Calculated properties

Task: estimate the r²SCAN result for CaAlSiH (P3m1) (at 300 K).
Answer: wavenumber below which modes carry 50% of the heat in a polycrystal with 100 nm grains 114 cm-1 and wavenumber below which modes carry 90% of the heat in a polycrystal with 100 nm grains 215 cm-1

Task: estimate the HSE06 result for CsRb2Ag2GaS4 (P2_1/c, no. 14).
Answer: theoretical band gap Eg 3.21 eV

Q: What does HSE06+SOC give for the AlGaP (Al fraction 0.5625)–AlGaP (Al fraction 0.8125) heterointerface on Al0.8125Ga0.1875P(001)?
A: The conduction-band edge of Al0.8125Ga0.1875P above that of Al0.5625Ga0.4375P is -0.130 eV, the valence-band edge of Al0.5625Ga0.4375P above that of Al0.8125Ga0.1875P is 0.152 eV, the theoretical band gap of Al0.5625Ga0.4375P is 2.223 eV and the theoretical band gap of Al0.8125Ga0.1875P is 2.245 eV.

Task: estimate the r²SCAN result for Y2MgNi2 (P4/mbm, no. 127).
Answer: reflectivity (450 nm) 60 %, reflectivity (550 nm) 59 %, reflectivity (633 nm) 63 % and reflectivity (650 nm) 64 %

Task: estimate the r²SCAN result for BaZn2GaAl (I4mm, no. 107).
Answer: theoretical band gap Eg 0.00 eV

Task: estimate the PBEsol result for NiIr3Co4 (C222, no. 21).
Answer: net magnetic moment μ 0.69 μB/atom

Q: What does r²SCAN give for SrZn2GeSi (I4mm, no. 107)?
A: The imaginary dielectric function ε2 (interband only) at 0.5 eV is 9.2, the imaginary dielectric function ε2 (interband only) at 0.75 eV is 7.4, the imaginary dielectric function ε2 (interband only) at 1 eV is 8.4, the imaginary dielectric function ε2 (interband only) at 1.25 eV is 11, the imaginary dielectric function ε2 (interband only) at 1.5 eV is 17 and the imaginary dielectric function ε2 (interband only) at 2 eV is 24.

Q: What does r²SCAN give for a randomly substituted solid solution of SrZr0.125Hf0.875O3 (Pnma, no. 62)?
A: The formation energy is -3.64 eV atom⁻¹.

Task: estimate the r2SCAN+U and HSE06 result for Co3MnS4 (P-43m, no. 215).
Answer: high-frequency dielectric constant ε∞ 5.69, ionic permittivity 2.02, n 2.39, linear birefringence 0.000, normal-incidence reflectance below the band gap 0.168 and electronic dipole polarizability 24.6 Å³ per formula unit

Q: What does r²SCAN give for SrMgRu2O8 (P-3m1, no. 164)?
A: The electron effective mass mn* (density of states) is 4.9 m0, the effective density of states for electrons at room temperature is 2.8e+20 cm⁻³, the CB1–CB2 separation within the CBM spin channel is 0.03 eV, the mh* is 7.1 m0, the density of states effective mass of holes is 9.5 m0 and the effective density of states in the valence band at room temperature is 7.4e+20 cm⁻³.

Q: What does r²SCAN give for NiRh4Cu (P4/mmm, no. 123)?
A: The colour parameter L* is 89, the a* coordinate in CIELAB color space is 0.00, the colour coordinate b* is 1 and the CIELAB chroma C* is 2.

Task: estimate the HSE06 result for α-Cs2MoO4 (Pnma, no. 62).
Answer: theoretical band gap Eg 6.18 eV

Task: estimate the r²SCAN result for Y7Te (Cmcm, no. 63).
Answer: net magnetic moment μ 0.05 μB/atom

Q: What does HSE12 give for HfCdZn4 (P4/mmm, no. 123)?
A: The DOS near EF (about ±0.2 eV) is 0.186 states/eV per atom.

Task: estimate the r2SCAN+U result for monoclinic double perovskite Lu2NiMnO6.
Answer: C46 0.4 GPa

Q: What does HSE06+D3 give for a two-dimensional crystal of 3R-Lu2CCl2 (1L)?
A: The cleaving energy is 0.20 J/m2.

Q: What does r2SCAN+rVV10 give for glassy In20Ge6Sb21Se53 (at.%) (remark: a learned potential made the glass)?
A: The electronic dielectric constant εel is 11.8 and the static permittivity εs is 32.0.

Q: What does r2SCAN+rVV10, corrected for spin-orbit coupling give for alpha-Bi2O2(SeO3) (Aem2)?
A: The formation energy is -1.14 eV atom⁻¹.
As measured, it has a formation enthalpy of -959.49 kJ/mol, or -1.2431 eV/atom (298.15 K, determinations scatter widely, none recommended, calorimetry).

Task: estimate the r2SCAN+rVV10 result for glassy SnO2–SiO2–Al2O3 (83.3 mol% SnO2, 12.5 mol% SiO2, 4.2 mol% Al2O3) (remark: a learned potential made the glass).
Answer: Cahill minimum lattice thermal conductivity at room temperature 1.0 W/mK, glass-limit thermal conductivity from Cahill's formula for T ≫ ΘD 1.1 W/mK, longitudinal sound velocity vl 5.33 km s⁻¹ and transverse sound velocity vt 2.82 km s⁻¹

Task: estimate the r²SCAN result for HfTa2P (Cmcm).
Answer: Vzz(Hf) 12.7 ×10²¹ V/m², asymmetry parameter of the electric field gradient at Hf 0.75, magnitude of e²qQ/h at the Hf site 1034 MHz, highest pure quadrupole resonance frequency of hafnium 208 MHz, Vzz(Ta) -15.0 ×10²¹ V/m² and asymmetry parameter of the electric field gradient at Ta 0.86

Task: estimate the r²SCAN result for amorphous Co60B28C6W6 (remark: a learned potential made the glass).
Answer: harmonic vibrational heat capacity per unit mass at 500 K 0.458 J g⁻¹ K⁻¹ and harmonic vibrational heat capacity per unit mass at 600 K 0.469 J g⁻¹ K⁻¹

Q: What does r2SCAN+rVV10 give for Pm-3n Nb3Sn(110) on F-43m TaRuSb(110) (remark: this method failed a lab check: work of separation)?
A: The work of separation is 3.94 J/m2.

Task: estimate the v2-sregTM result for an ordered W1.5Mo0.5Cr(101) slab (P4/mmm, no. 123) (11.6 Å thin film).
Answer: work function Φ 4.26 eV

Q: What does PET-MAD-S 1.6 (machine-learned potential) give for Ag2MgGeSeTe3 (Cm, no. 8)?
A: The lowest q = 0 optical phonon frequency ν_opt (minus sign if imaginary) is 36.99 cm-1.

Task: estimate the r2SCAN+U result for a single Ca ↔ Ni site swap in CaNi4O8 (R-3m, no. 166) (charge: 0).
Answer: total energy change on exchanging the positions of two nearby atoms 2.62 eV

Task: estimate the r²SCAN result for half-Heusler HfCoSb (remark: signs depend on the cell's orientation).
Answer: r41 -0.48 pm/V

Task: estimate the r²SCAN result for Ba3InTc2O9 (P6_3/mmc, no. 194).
Answer: Tc 4d orbital occupancy per atom 4.7, centroid of the occupied Tc 4d PDOS (EF = 0) -4.09 eV, O 2p orbital occupancy per atom 5.0 and centroid of the occupied O 2p PDOS (EF = 0) -3.49 eV

Q: What does HSE06 give for Cs2NaScH6 (Fm-3m, no. 225)?
A: The theoretical direct gap Eg^dir is 4.22 eV and the theoretical band gap with SOC is 4.17 eV.

Q: What does LDA give for an A15 Mo3Ir(310) slab?
A: The work function Φ is 4.72 eV.

Q: What does r²SCAN give for MgTiIrPt (I-4m2, no. 119)?
A: The Ti 3d orbital occupancy per atom is 2.9, the centroid of the occupied Ti 3d PDOS (EF = 0) is -2.90 eV, the Ir 5d orbital occupancy per atom is 8.2, the centroid of the occupied Ir 5d PDOS (EF = 0) is -3.13 eV, the Pt 5d orbital occupancy per atom is 9.0 and the centroid of the occupied Pt 5d PDOS (EF = 0) is -4.24 eV.

Task: estimate the r2SCAN+U result for Mn2Te3O8 (C2/c, no. 15).
Answer: thermal-conductivity-weighted median phonon mean free path Λ50 at room temperature (Boltzmann transport, r2SCAN with Hubbard U) 19.7 nm, four-phonon scattering fraction for heat-carrying modes at room temperature from the Boltzmann transport equation with r2SCAN+U 12.7 % and increase in κL for isotopically pure versus natural material at room temperature in r2SCAN+U 0.22 %

Task: estimate the r²SCAN result for Mg6PtAu (R-3m, no. 166).
Answer: optical absorption per unit volume of a small spherical particle in water between 400 and 700 nm 14 μm²/μm³ and optical absorption per unit volume of a small spherical particle in water between 700 and 1350 nm 6.7 μm²/μm³